Simulation summary

Crystal, Functional, Energy per unit interface area [J m-2]
c-BN(110) with a TiRh3 overlayer, DFT-r2SCAN, 3.13
Si(110) with a Mo2N overlayer, DFT-r2SCAN, 1.35
AlGaN2(10-10) with a Sm overlayer, DFT-r2SCAN, -1.75
c-BN(110) with a Ru2B3 overlayer, DFT-r2SCAN, 3.61